We ran r²SCAN+rVV10 on HfRbSe3 in #12 and found that its distance to the next valence band is 1.25 eV.
We ran r²SCAN+rVV10 on Y2TmTl3S6 in #12 and found that its distance to the next valence band is 1.04 eV.
When C2H6P2S6 in P21/c is calculated with r²SCAN+rVV10, the distance to the next valence band is 0.05 eV.
We ran r²SCAN+rVV10 on C12H8Cl2N2Pb in #15 and found that its distance to the next valence band is 0.00 eV.